Simulation summary

Formula  Symmetry  Functional  States at the Fermi level [per eV per atom]
LaHg2  P6/mmm  r2SCAN meta-GGA  0.69
AuSn2Te  R3m  r2SCAN+rVV10  0.38
NbNi12Sb3  P4/mmm  r2SCAN meta-GGA  0.63
Ti4CSe5  C2/m  r2SCAN meta-GGA  0.47
Mg2In2Bi  P4/mbm  r2SCAN+rVV10  0.37
Hf5Ru4Ag  P4/mmm  r2SCAN meta-GGA  0.33
Ag6Zn3In  P21/m  r2SCAN meta-GGA  0.26
Y2Ni3CuGa4  P-4m2  r2SCAN meta-GGA  0.63
Cu6ScO8Cl  Fm-3m  r2SCAN meta-GGA  0.12
Cu2AuAlSe4  I-42m  r2SCAN meta-GGA  0.76
TiNbPd14  P4/mmm  r2SCAN meta-GGA  0.90
YRh2IrC  P4/mmm  r2SCAN meta-GGA  0.15